According to r2SCAN, RhPt2 (space group I4/mmm) has a magnetic moment per atom of 0.67 μ_B/atom. According to r2SCAN, TiV3In2C2 (space group P3m1) has a magnetic moment per atom of 0.00 μ_B/atom. At the r2SCAN+U level, VLa₂O₅ (space group I4₁/amd) shows a magnetic moment per atom of 0.00 μ_B/atom. According to r2SCAN, Al₄IrCaAs₂ (space group R3̄m) has a magnetic moment per atom of 0.00 μ_B/atom. At the HSE06+D3 level, As₂S₃O₁₂ (space group P2₁/c) shows a magnetic moment per atom of 0.00 μ_B/atom. According to B3LYP, AuO₂F₆ (space group P1̄) (at 4 GPa) has a magnetic moment per atom of 0.11 μ_B/atom. At the r2SCAN level, ScRbF₄ (space group Cmcm) shows a magnetic moment per atom of 0.00 μ_B/atom. At the LDA level, Ba2ZrFeO6 (space group Fm-3m) shows a magnetic moment per atom of 0.30 μ_B/atom. According to r2SCAN+rVV10, Zr₇MnCs₃Cl₂₀ (space group R3̄c) has a magnetic moment per atom of 0.00 μ_B/atom. At the r2SCAN+U level, CeH₃S₃O₁₂ (space group P6₃) shows a magnetic moment per atom of 0.05 μ_B/atom. At the r2SCAN+U level, Mo₂TaO₈ (space group Cm) shows a magnetic moment per atom of 0.00 μ_B/atom. At the r2SCAN level, CrZrGe (space group Pnma) shows a magnetic moment per atom of 0.00 μ_B/atom. At the r2SCAN+rVV10 level, NbCsO₃ (space group P4mm) shows a magnetic moment per atom of 0.00 μ_B/atom. At the r2SCAN+U level, V₂ZrO₅ (space group Cc) shows a magnetic moment per atom of 0.00 μ_B/atom. At the HSE03 level, PdPt₂Cr (space group P4/mmm) shows a magnetic moment per atom of 0.69 μ_B/atom. According to PBEsol, Al₁₀Ni₅Fe₄ (space group I4/m) has a magnetic moment per atom of 0.00 μ_B/atom. At the r2SCAN level, FeNbB₄ (space group P6/mmm) shows a magnetic moment per atom of 0.00 μ_B/atom. According to WC, NiPtCo₄Fe₄ (space group Amm2) has a magnetic moment per atom of 1.72 μ_B/atom. According to r2SCAN, CuBi₃O₆ (space group P2/m) has a magnetic moment per atom of 0.00 μ_B/atom. According to r2SCAN, OsCo₂Ge₄Te₂ (space group P2₁/c) has a magnetic moment per atom of 0.00 μ_B/atom. At the r2SCAN level, AlFeCoSe₄ (space group P4₁22) shows a magnetic moment per atom of 0.00 μ_B/atom. According to r2SCAN, GaGd₃O₆ (space group R3̄) has a magnetic moment per atom of 0.00 μ_B/atom. According to r2SCAN, MnSiTe3 (space group P-31m) has a magnetic moment per atom of 0.80 μ_B/atom. According to r2SCAN, FrOsF6 (space group R-3m) has a magnetic moment per atom of 0.00 μ_B/atom.